According to r²SCAN, BaCo2P2O8 in P-3 has a maximum local magnetic moment of 2.44 Bohr magnetons, a magnetization of 0.00 T and a magnetic energy difference ΔE = E_other − EFM (lowest-energy other order) of -3 meV per magnetic atom.

At the r²SCANh+D4+SOC level, rock-salt calcium selenide shows a computed lowest direct bandgap of 3.994 eV. Measurements on it find a smallest direct gap of 4.9 eV (NaCl type, single crystal, 2 K, direct gap at X point).

According to DFT-LDA, NbTa2C3 in P-3m1 (on the lattice of HfTa2C3) has a computed band-gap energy of 0.00 eV.

According to r²SCAN, PtCaSi in P2_13 has an imaginary part of the interband dielectric function averaged over 800–2500 nm of 24.8, a mean absorption cross section per unit volume of a small sphere in water at wavelengths from 700 to 1350 nm of 5.5 μm² per μm³ and a mean absorption cross section per unit volume of a small sphere in water at wavelengths from 400 to 700 nm of 17.4 μm² per μm³.

According to MACE-MPA-0 (machine-learned potential), TaVN2 in P-6m2 has a formation enthalpy of -0.95 eV atom⁻¹.

According to GGA-PBEsol, frankdicksonite (barium fluoride) (at 6 GPa) has a minimum optical phonon frequency ω_min at the Γ point (imaginary modes negative) of 223.8 cm-1, an orientation-averaged phonon thermal conductivity at 300 K of 17.76 W/(m·K) and an average lattice thermal conductivity of the isotopically pure crystal at 300 K of 17.87 W/(m·K). Measurements on BaF2 (Fm-3m) at ambient pressure find a thermal conductivity of 0.109 W/(cm K), or 10.9 W/(m K) (single crystal, 305 K).

According to HSE, Ca2RaF6 in Immm has an atomic volume of 16.2 A^3/atom.

According to GGA-PBEsol, TiSb2 (titanium diantimonide) in I4/mcm (+1.5% (001) biaxial strain) has a cell length a of 6.734 Å, a unit cell dimension c of 5.644 Å, a theoretical density of 7.561 g/cc, a mean distance to the closest neighbouring atom of 2.881 Å, a min. Sb–1NN distance of 2.910 Å and a maximum first-shell Sb–neighbour separation r_max of 2.918 Å. Experimentally, unstrained TiSb2 (CuAl2 type, I4/mcm) has a = 6.66, c = 5.81 Å.

At the GGA-PBEsol level, fcc aluminum shows a theoretical density of 2.772 g/cc, a mean distance to the closest neighbouring atom of 2.838 Å, a cell length a of 4.014 Å and an avg. NN distance at the Al site (12 neighbors) of 2.838 Å. In the lab, Al (Fm-3m) shows a density of 2698 kg/m³ (293 K) and a = 4.05 Å.

According to PET-OMAD-S (machine-learned potential), chalcopyrite copper gallium diselenide in I-42d has a bulk elastic modulus of 67 GPa. Experimentally, CuGaSe2 (I-42d) has a bulk modulus of 71 GPa (chalcopyrite).

According to GGA-PBEsol, GaAlAs2 in P3m1 (at 8 GPa) has an atomic volume of 21.0 A^3/atom.

At the r²SCAN level, AuSb9 in R3m shows a net magnetization of 0.00 μB/atom.

At the GGA-PBEsol level, hcp ruthenium in P6_3/mmc shows a theoretical density of 12.60 g/cc, a mean distance to the closest neighbouring atom of 2.630 Å, a cell length a of 2.692 Å, a unit cell dimension c of 4.243 Å and an avg. NN distance at the Ru site (12 neighbors) of 2.661 Å. Experimentally, Ru (P63/mmc) has a density of 12.2 g/cm³ (hexagonal close packed) and a = 2.699, c = 4.273 Å (hcp).

At the r²SCAN+rVV10 level, Cs3RbO2 in P-3m1 shows a shear modulus of 5 GPa and a Young modulus of 12 GPa.

At the r²SCAN with independent particles and HSE06's gap, at 589 nm level, Ta2ScO2N3 in Cmcm shows a double refraction at 589 nm (if that is longer than the direct-gap wavelength) of 0.581 and an index of refraction at λ = 589 nm (if hν is below the direct bandgap) of 2.72.

According to phonons alone in r²SCAN, at 300 K, Hg3Pd5 in Cmmm has a r2SCAN electron mean free path at 300 K of 32.2 nm.

At the r²SCAN linear response, Monte Carlo level, ReSnF8 in P4/mmm (transition: Néel) shows a T_N (linear response) of 229 K.

According to GGA-PBE, the (0001) face of Ti3CsS6 in P-31m has a surface energy γ of 0.20 J/m^2.

According to PBEsol+D3(BJ), a sheet of CaCl2 (calcium chloride) (two monolayers in the same orientation, chlorine above chlorine) has an adhesion energy between the two layers of 0.169 J/m^2.

According to phonons alone in PBEsol, at 300 K, Zn3Pd2Sr in P6/mmm has a 300 K mean free path of conduction electrons of 10.7 nm.

At the PBEsol with the coupling to phonons level, La2IrIn8 in P4/mmm shows a linear specific heat coefficient of 13.92 mJ/(mol K²).

According to r²SCAN+rVV10, Cs2Bi2ThSe6 in P-31m has a net magnetization of 0.00 μB/atom.

At the GGA-PBE level, NaCs2AsO4 in P2_1/m shows a theoretical density of 4.37 g/cc, an energy relative to competing phases of -11 meV/atom and a cohesive energy (E_coh) of 3.94 eV atom⁻¹.

At the r²SCAN level, Ru3HfB in Pm-3m shows a net magnetization of 0.00 μB/atom.

At the PET-OMat-S (machine-learned potential) level, HfNbN in P4/nmm (remark: without LO-TO splitting) shows a highest-frequency Γ mode without LO–TO splitting of 525 cm-1.

According to r²SCAN, ceria (CeO2) in Fm-3m (+2% (001) biaxial strain) has a total energy per atom referenced to zero strain of 12.17 meV/atom and a half-trace of the in-plane stress tensor (compression negative) of 7.684 GPa.

According to PBE0+D3(BJ)-ATM, the (11-20) face of GaAgNBr in R3m (10.0-Å-thick slab) has an E_vac − E_CBM of 5.04 eV.

According to r²SCAN, cristobalite-type boron arsenate has a formation enthalpy of -1.80 eV atom⁻¹.

At the GW (G0W0@PBE) level, lime (calcium oxide) (at 4 GPa) shows a computed lowest direct bandgap of 6.360 eV. Measurements on CaO (NaCl structure, Fm-3m) at ambient pressure find a smallest direct gap of 6.88 eV (2 K, at X).

According to GGA-PBE, Mn2O6Te in P31m has a maximum local magnetic moment of 2.16 Bohr magnetons, a magnetization of 0.00 T and a magnetic energy difference ΔE = E_other − EFM (lowest-energy other order) of -77 meV per magnetic atom.

According to GGA-PBE, beta-nickel hydroxide has a formation enthalpy of -0.83 eV atom⁻¹. When Ni(OH)2 (P-3m1) is measured, the formation enthalpy is -129.1 kcal/mol (298 K, EMF and calorimetry).

At the r²SCAN+rVV10 level, ScCs3I6 in Fm-3m shows an atomic volume of 51.9 A^3/atom.